{"formula": "MgFeV(P2O7)2", "sg": "P1", "xc": "HSE", "computed band gap [eV]": 2.87}